Computed values

Task: estimate the r2SCAN meta-GGA result for monoclinic Au8Zn2Sb (gold zinc antimonide) [C2/m].
Answer: Im ε_inter at ħω = 0.5 eV 131, Im ε_inter at ħω = 0.75 eV 77, Im ε_inter at ħω = 1 eV 51, Im ε_inter at ħω = 1.25 eV 41, Im ε_inter at ħω = 1.5 eV 29 and Im ε_inter at ħω = 2 eV 18

Q: What does r2SCAN meta-GGA give for orthorhombic Y-Au-In compound Y11Au4In9 [Cmmm]?
A: The Y 4d partial density of states at the Fermi level per eV per Y atom is 0.71, the Au 5d partial density of states at the Fermi level per eV per Au atom is 0.070, the In 5s partial density of states at the Fermi level per eV per In atom is 0.032 and the In 5p partial density of states at the Fermi level per eV per In atom is 0.29.

Q: What does r2SCAN+rVV10 give for triclinic C28H26N4S4 [P-1]?
A: The formation enthalpy is 0.04 eV per atom.

Q: What does OFR2 give for rhombohedral SrBiF6 (strontium bismuth fluoride) [R-3m] (at p = 8 GPa)?
A: The atomic volume is 13.3 Å³ per atom.

Task: estimate the optB86b-vdW result for hexagonal Y-Ag-Al compound YAgAl [P-6m2].
Answer: atomic volume 21.2 Å³ per atom

Q: What does PBEsol+SOC give for trigonal C2N3Ti2W3 [P3m1]?
A: The calculated band-gap energy is 0.00 eV.

Q: What does r2SCAN+rVV10 give for a film of cubic Au(111) on cubic BaTe(100)?
A: The smallest cross-interface atomic separation is 2.83 Å and the dipole-induced potential shift at the interface is 1.93 eV.

Q: What does r2SCAN meta-GGA give for cubic Tl2CeNpO6 (thallium cerium neptunium oxide) [Fm-3m]?
A: The Np-projected spin moment magnitude from a calculation with spin-orbit coupling is 0.95 μB.

Q: What does r2SCAN+U give for tetragonal GeNiO6Te [P4_2nm]?
A: The smallest supercell area matching sapphire(0001) to within 2% is 143 Å² and the misfit strain for the best simple match to sapphire(0001) is 8.6 %.

Task: estimate the r2SCAN meta-GGA result for Sr3Ca [Pm-3m].
Answer: DOS at EF 0.81 per eV per atom

Task: estimate the HSE06 hybrid DFT result for orthorhombic ordered AlTa0.5Nb0.5O4 [Imm2].
Answer: atomic volume 10.3 Å³ per atom

Task: estimate the WC result for tetragonal AsBi2Ga2In [I-4m2] (in the InGa2AsSb2 lattice).
Answer: calculated band-gap energy 0.00 eV